La3Fe2O10 in C2/m
functional: r2SCAN+U
total magnetic moment per formula unit: 7.00 μB

Mg3Fe2H14 in P-3, no. 147
functional: r²SCAN
total magnetic moment per formula unit: 0.00 μB

Cs2RbNbSe4 in P212121, no. 19
functional: HSEsol
total magnetic moment per formula unit: 0.00 μB

CuCr2O4(SO4)2 in P-1, no. 2
functional: r²SCAN
total magnetic moment per formula unit: 1.00 μB

Fe3Co4Si in Im-3m, no. 229
functional: r²SCAN
total magnetic moment per formula unit: 15.61 μB

UHfN2 in I41/amd, no. 141
functional: r²SCAN
remark: the magnetic order is undecided
total magnetic moment per formula unit: 1.75 μB

Fe5Pd7 in C2/m, no. 12
functional: r²SCAN
total magnetic moment per formula unit: 17.78 μB

NaLaO2 in Pmmn, no. 59
functional: r²SCAN
total magnetic moment per formula unit: 0.00 μB

MnPo2O6 in P21/c, no. 14
functional: r2SCAN+U
total magnetic moment per formula unit: 3.00 μB

MnSiGe in Fmm2, no. 42
functional: PBEsol+SOC
remark: another spin order may be lower
total magnetic moment per formula unit: 0.96 μB

Ca2Ge in Fm-3m
functional: r²SCAN
total magnetic moment per formula unit: 0.00 μB

ZnCN2 in I-42d, no. 122
functional: HSE
total magnetic moment per formula unit: 0.00 μB

EuGe2-type CaSi2
functional: r²SCAN
total magnetic moment per formula unit: 0.00 μB

MnGeP2 in I-42d, no. 122
functional: HSEsol
remark: in its own antiferromagnetic order
total magnetic moment per formula unit: 0.00 μB

LiAl7 in Fm-3m
functional: r²SCAN
total magnetic moment per formula unit: 0.00 μB

CaCu3Al2 in P6/mmm, no. 191
functional: r²SCAN
total magnetic moment per formula unit: 0.00 μB

KLaNbRuO6 in F-43m, no. 216
functional: GGA-PBEsol
remark: another spin order may be lower
total magnetic moment per formula unit: 0.61 μB

ScZrBi2 in Pnnm, no. 58
functional: r2SCAN+rVV10
total magnetic moment per formula unit: 0.00 μB

Tl3AsO3 in P63, no. 173
functional: HSE
total magnetic moment per formula unit: 0.00 μB

Ti2Ni3Bi3 in Fdd2
functional: r2SCAN+rVV10
total magnetic moment per formula unit: 0.00 μB

Ca5CuO6 in C2/m, no. 12
functional: r2SCAN+U
total magnetic moment per formula unit: 0.00 μB

Ti4CrN5 in I4/mmm
functional: SCAN+rVV10
total magnetic moment per formula unit: 2.28 μB

Sb4As2Se3 in C2/m, no. 12
functional: optB86b-vdW
total magnetic moment per formula unit: 0.00 μB

Rb2V5O13 in I4mm
functional: r²SCAN
remark: another spin order may be lower
total magnetic moment per formula unit: 1.0 μB